DFT results

Ba2SnAs2 (barium tin arsenide) (space group Immm, No. 71); r²SCAN; unit cell volume: 309.3 Å³; number of atoms in the cell: 10
Rh4NiPt5 intermetallic (space group P3m1, No. 156); r²SCAN; unit cell volume: 145.7 Å³; number of atoms in the cell: 10
NiIrSi2 (nickel iridium silicide) (space group Pmn2_1, No. 31); r²SCAN; unit cell volume: 106.2 Å³; number of formula units Z: 2; volume per atom: 13.28 Å³
Ta3NbC4 (space group Cmmm); r²SCAN; unit cell volume: 178.6 Å³; number of atoms in the cell: 16
MnPSe (space group Pmn2_1, No. 31); LDA; unit cell volume (Z = 2): 83.21 Å³
TiNb7 intermetallic (space group I4/mmm, No. 139); PET-OMAD-S (machine-learned potential); unit cell volume: 278.0 Å³; number of atoms in the cell: 16
CaInAl (space group P-62m); r²SCAN; unit cell volume (Z = 3): 224.0 Å³
La2Zn2SiGe (space group C222_1, No. 20); PBEsol; unit cell volume: 526.0 Å³; number of formula units Z: 4